| formula | symmetry | functional | result |
|---|---|---|---|
| K2Pd3S4 | Fddd | DFT (r2SCAN) | mean Bader charge (K) 0.84 e; mean Bader charge (Pd) 0.25 e; mean Bader charge (S) -0.61 e |
| Ca2PtGa7 | P-4m2 | DFT (r2SCAN) | mean Bader charge (Ca) 1.41 e; mean Bader charge (Pt) -1.29 e; mean Bader charge (Ga) -0.22 e |
| Sc3Ni8Ga4 | Fm-3m | DFT (r2SCAN) | mean Bader charge (Sc) 1.56 e; mean Bader charge (Ni) -0.50 e; mean Bader charge (Ga) -0.18 e |
| KAg2F3 | Cmc21 | DFT (r2SCAN) | mean Bader charge (K) 0.88 e; mean Bader charge (Ag) 0.71 e; mean Bader charge (F) -0.77 e |
| MgPdTi6S12 | C2/m | DFT (r2SCAN) | mean Bader charge (Mg) 1.71 e; mean Bader charge (Pd) 0.35 e; mean Bader charge (Ti) 1.79 e; mean Bader charge (S) -1.07 e |
| ZrTa5Mo6 | Immm | DFT (r2SCAN) | mean Bader charge (Zr) 1.15 e; mean Bader charge (Ta) 0.52 e; mean Bader charge (Mo) -0.62 e |
| Sc4Cu3Al | P4/mmm | DFT (r2SCAN) | mean Bader charge (Sc) 1.46 e; mean Bader charge (Cu) -1.48 e; mean Bader charge (Al) -1.40 e |
| Ca2MgAg3 | P-3m1 | DFT (r2SCAN) | mean Bader charge (Ca) 1.35 e; mean Bader charge (Mg) 1.37 e; mean Bader charge (Ag) -1.36 e |
| BaCa3Si10O6N12 | P1 | DFT (r2SCAN) | mean Bader charge (Ba) 1.58 e; mean Bader charge (Ca) 1.60 e; mean Bader charge (Si) 3.21 e; mean Bader charge (O) -1.62 e; mean Bader charge (N) -2.40 e |
| LiMo2O5(AsO4) | Pmmn | DFT (r2SCAN) | mean Bader charge (Li) 0.92 e; mean Bader charge (Mo) 2.81 e; mean Bader charge (As) 2.91 e; mean Bader charge (O) -1.05 e |
| Fe3Ge | Pmmn | DFT (r2SCAN) | mean Bader charge (Fe) 0.15 e; mean Bader charge (Ge) -0.46 e |
| TlLuSiS4 | P212121 | DFT (r2SCAN) | mean Bader charge (Tl) 0.72 e; mean Bader charge (Lu) 2.02 e; mean Bader charge (Si) 2.71 e; mean Bader charge (S) -1.36 e |
| Pd3Ga2 | I4/mmm | DFT (r2SCAN) | mean Bader charge (Pd) -0.43 e; mean Bader charge (Ga) 0.65 e |
| Rb2PuSbTe4 | P2/m | r2SCAN+rVV10 | mean Bader charge (Rb) 0.77 e; mean Bader charge (Pu) 1.61 e; mean Bader charge (Sb) 0.75 e; mean Bader charge (Te) -0.98 e |
| stishovite (SiO2) | - | DFT (r2SCAN) | mean Bader charge (Si) 3.35 e; mean Bader charge (O) -1.67 e |
| Nd2Zn17 | R-3m | DFT (r2SCAN) | mean Bader charge (Nd) 1.42 e; mean Bader charge (Zn) -0.17 e |
| Mo2CuGa5 | P-4m2 | DFT (r2SCAN) | mean Bader charge (Mo) 0.18 e; mean Bader charge (Cu) -0.24 e; mean Bader charge (Ga) -0.02 e |
| K4LaAc3Se8 | R-3m | r2SCAN+rVV10 | mean Bader charge (K) 0.81 e; mean Bader charge (La) 1.87 e; mean Bader charge (Ac) 2.00 e; mean Bader charge (Se) -1.39 e |
| Zr2CdIn | Cmmm | DFT (r2SCAN) | mean Bader charge (Zr) 0.90 e; mean Bader charge (Cd) -0.85 e; mean Bader charge (In) -0.95 e |
| C12H8Cl2N2O5 | Cc | r2SCAN+rVV10 | mean Bader charge (C) 0.53 e; mean Bader charge (H) 0.36 e; mean Bader charge (O) -1.21 e; mean Bader charge (N) -1.35 e; mean Bader charge (Cl) -0.24 e |
| Li4Ni3Fe(PO4)4 | Pm | r2SCAN+U | mean Bader charge (Li) 0.91 e; mean Bader charge (Ni) 1.42 e; mean Bader charge (Fe) 1.53 e; mean Bader charge (P) 3.86 e; mean Bader charge (O) -1.55 e |
| Sr2Ag4In3Ga | P-4m2 | DFT (r2SCAN) | mean Bader charge (Sr) 1.41 e; mean Bader charge (Ag) -0.65 e; mean Bader charge (In) -0.03 e; mean Bader charge (Ga) -0.12 e |
| LaPd2Al5 | Immm | DFT (r2SCAN) | mean Bader charge (La) 1.50 e; mean Bader charge (Pd) -3.49 e; mean Bader charge (Al) 1.10 e |
| KPuSnTe3 | P21/m | r2SCAN+rVV10 | mean Bader charge (K) 0.81 e; mean Bader charge (Pu) 1.59 e; mean Bader charge (Sn) 0.47 e; mean Bader charge (Te) -0.96 e |